Q: What does r2SCAN meta-GGA give for La2Zn2Al4SiGe [Amm2]?
A: The volume of the unit cell is 393.0 Å³ and the number of atoms in the cell is 20.

Q: What does GFN1-xTB (tight binding) give for beta-tin Ge [I41/amd]?
A: The conventional cell volume (4 atoms) is 76.84 Å³.